With DFT (r2SCAN), we obtain for Cs3GdP2O8 [P21] an asymptotic Curie temperature of -0.26 K.